Calculated properties

HSE03 run on intermetallic RuNi2Al3 (space group P-3m1) finished: lowest zone-center optical phonon frequency (negative if imaginary) = 152.2 1/cm
PBEsol run on Rb2AuH (rubidium gold hydride) (space group R-3m) finished: lowest zone-center optical phonon frequency (negative if imaginary) = 54.65 1/cm, average high-frequency dielectric constant = 3.926, mean long-wavelength refractive index = 1.981, extraordinary minus ordinary refractive index = -0.088
HSE06 run on SnTaNbO6 (tin tantalum niobium oxide) (space group Cm), -1% biaxial strain in the (001) plane finished: lowest zone-center optical phonon frequency (negative if imaginary) = -43.93 1/cm
PET-OMat-S (machine-learned potential) run on ordered Mg0.5Zn0.5Se (space group R3m) finished: lowest zone-center optical phonon frequency (negative if imaginary) = 53.03 1/cm, lattice thermal conductivity (κ_xx + κ_yy + κ_zz)/3 at room temperature = 11.51 W m⁻¹ K⁻¹, κ_lat ⊥ c at room temperature = 11.86 W m⁻¹ K⁻¹, c-axis phonon thermal conductivity κ_ph at room temperature = 10.82 W m⁻¹ K⁻¹, directionally averaged lattice thermal conductivity at room temperature without isotope scattering = 12.14 W m⁻¹ K⁻¹
PET-OMat-S (machine-learned potential) run on intermetallic Co7In (space group Fm-3m), on the lattice of Rh7In finished: lowest zone-center optical phonon frequency (negative if imaginary) = -102.9 1/cm
PBEsol run on Sr2Ca2Mg2AsP3 (space group Cm) finished: lowest zone-center optical phonon frequency (negative if imaginary) = 81.85 1/cm
HSE03 run on CsCl-type RhIn (space group Pm-3m), -3% biaxial strain in the (001) plane, other dimensions held finished: lowest zone-center optical phonon frequency (negative if imaginary) = 199.5 1/cm
rVV10 run on Pb4F4I3Br (space group I4mm) finished: lowest zone-center optical phonon frequency (negative if imaginary) = 41.33 1/cm
PBEsol0 run on CsK2I3 (cesium potassium iodide) (space group P-3m1) finished: lowest zone-center optical phonon frequency (negative if imaginary) = 38.16 1/cm
HSE06 run on HfPdZnSi2 (space group I-4m2) finished: lowest zone-center optical phonon frequency (negative if imaginary) = 113.8 1/cm
GFN1-xTB (tight binding) run on HgCu2Cl2Br2 (space group C2) finished: lowest zone-center optical phonon frequency (negative if imaginary) = 47.22 1/cm
PET-OMat-S+D3(BJ) (machine-learned potential) run on AgHS (space group Aem2), +0.75% biaxial strain in the (100) plane finished: lowest zone-center optical phonon frequency (negative if imaginary) = 40.88 1/cm